Simulation summary

| Crystal | Space group | Functional | Remark | Result |
|---|---|---|---|---|
| CoInF$_6$ | No. 148 | PBEsol | - | mean density of states in a window of roughly ±0.4 eV centred on E$_F$ 0.485 states/eV per atom; spin polarization near the Fermi level -96.59 %; highest spin magnetic moment among all atomic sites 3.087 Bohr magnetons |
| LaNi$_2$(100) [Fd-3m]/ZnAl$_2$S$_4$(100) [Fd-3m] contact | - | r²SCAN+rVV10 with HSE06 band edges | this method failed a lab check: a barrier's change between two metals on one substrate | Schottky barrier to the conduction band 0.53 eV; Schottky barrier to the valence band 2.88 eV |